First-principles data

Calculations on P2/c ScNbO4(110) on Fm-3m PbSe(110) with r2SCAN+rVV10 with HSE06 band edges yield a valence-band edge of ScNbO4 above that of PbSe of -3.63 eV. With HSE06, we obtain for orthorhombic MgZn2Te3 (No. 36) a lowest zone-centre optic mode frequency (negative when imaginary) of 42.10 1/cm. Calculations on the (100) tetragonal Au2PdIn surface (No. 123) (terminated by a half layer of AuIn, with AuPd beneath) with r2SCAN yield a work function of 4.4 eV. With r2SCAN, we obtain for Ag2BeSnS4 (I-4) a max. phonon frequency of 532 1/cm, a highest LO phonon frequency at Γ of 532 1/cm, a mean phonon frequency of 219 1/cm, a Debye temperature from the mean lattice vibrational frequency of 421 K, a largest phonon DOS gap of 97 1/cm and a ZPE of 40.8 meV atom⁻¹. With r2SCAN+rVV10, we obtain for the C2/m Zn2V2O7 (111)/I41/amd HfSiO4 (110) interface a separation work of 1.19 J m-2, a shortest film–substrate distance of 1.95 angstrom and an interfacial dipole shift of -1.01 eV. Calculations on CsCl-type RhIn with LDA yield a density of states N(E) averaged over approximately EF ± 0.2 eV of 0.616 states/eV per atom and an average Fermi velocity of 4.013 10⁵ m/s. With r2SCAN, we obtain for hexagonal ZnGa6Al2 (No. 187) a mass per unit volume of 5.80 g cm⁻³. Calculations on F-43m CdS(110) on I-42d AgInSe2(110) with r2SCAN+rVV10 with dielectric-dependent hybrid r2SCAN band edges (remark: not checked against measurements) yield a valence-band edge of CdS above that of AgInSe2 of -1.14 eV and a conduction-band edge of CdS above that of AgInSe2 of 0.41 eV.